PBE+D3 gives a 2D form of ordered InSe0.5S0.5 (space group P-3m1, #164) (1L nanosheet) a cleavage energy Ecl of 0.29 J/m2.
r2SCAN gives RaWO4 (space group I41/a) a B0 of 59 GPa, an elastic shear modulus of 23 GPa and a Young's modulus of 60 GPa.
VASP (RPBE) gives Cu3Au/Rh(111) a lowest exchange energy Eex with the second layer of 0.48 eV, an offset of OH above the linear scaling relation of -0.28 eV, an overpotential for the oxygen reduction reaction of 1.29 V and a HER overpotential of 0.12 V.
PET-OMAD-S (machine-learned potential) predicts that HfNbB4 (space group Pmmm) has an atomic volume of 9.4 Å^3/atom.
r²SCAN+rVV10 gives CaMgTe2 (space group R-3m, #166) a mass density of 4.59 g/cm3, an energy relative to competing phases of 34 meV per atom and a cohesive energy per atom of 3.70 eV/atom.
LAK predicts that Al3AsSb2 (space group P3m1, #156) (uniaxial strain ε = -3% along [0001]) has an average electron effective mass of 0.15 m0.
r²SCAN+rVV10 gives Hg2WO4 (space group P2/c, #13) a formation enthalpy of -1.51 eV/atom. Experimentally, Hg2WO4 (phase not stated) has a formation enthalpy of -958 kJ/mol (298 K).
r2SCAN predicts that a (110)-oriented MgRh2Sn surface (space group Fm-3m, #225) has a specific surface energy of 1.37 J/m2.